According to hybrid DFT (HSE06), MoFeSm2O6 (P2_1/c, monoclinic) has a unit cell volume of 241.6 Å³ and a number of atoms in the cell of 20.
According to rigid-ion Morse (force field), orthorhombic tridymite (SiO2) (C2221) has a unit cell volume of 364.9 Å³, a number of atoms in the cell of 24 and a volume per atom of 15.20 Å³.